When orthorhombic Ir3Mg (Cmmm) is calculated with r2SCAN meta-GGA, the (ρλ)_max (worst transport axis) is 8.10 ×10⁻¹⁶ Ω m². We ran r2SCAN meta-GGA on monoclinic Ag4Al7Ca3 (C2/m) and found that its (ρλ)_max (worst transport axis) is 25.7 ×10⁻¹⁶ Ω m². When tetragonal AgCoZn6 (P4/mmm) is calculated with r2SCAN meta-GGA, the (ρλ)_max (worst transport axis) is 17.3 ×10⁻¹⁶ Ω m² and the current spin polarisation P is 70 %. We ran r2SCAN meta-GGA on monoclinic CaRuSi2 (P21/m) and found that its (ρλ)_max (worst transport axis) is 30.2 ×10⁻¹⁶ Ω m². When orthorhombic MnP2 (Pnnm) is calculated with r2SCAN meta-GGA, the (ρλ)_max (worst transport axis) is 63.0 ×10⁻¹⁶ Ω m². When orthorhombic Mg3Pd5 (Pbam) is calculated with r2SCAN meta-GGA, the (ρλ)_max (worst transport axis) is 20.6 ×10⁻¹⁶ Ω m². We ran r2SCAN meta-GGA on orthorhombic Ga6MgRu5 (Immm) and found that its (ρλ)_max (worst transport axis) is 31.7 ×10⁻¹⁶ Ω m². When CHf2Pb MAX phase is calculated with r2SCAN meta-GGA, the (ρλ)_max (worst transport axis) is 38.9 ×10⁻¹⁶ Ω m². When tetragonal IrLa5Ru2 (I4/mcm) is calculated with r2SCAN meta-GGA, the (ρλ)_max (worst transport axis) is 24.9 ×10⁻¹⁶ Ω m². We ran r2SCAN+rVV10 on orthorhombic InLa3Se2 (Immm) and found that its (ρλ)_max (worst transport axis) is 53.5 ×10⁻¹⁶ Ω m². When tetragonal AlPt5Sb (P4/mmm) is calculated with r2SCAN meta-GGA, the (ρλ)_max (worst transport axis) is 49.9 ×10⁻¹⁶ Ω m². We ran r2SCAN meta-GGA on ScPd8Al2 (Immm) and found that its (ρλ)_max (worst transport axis) is 19.7 ×10⁻¹⁶ Ω m².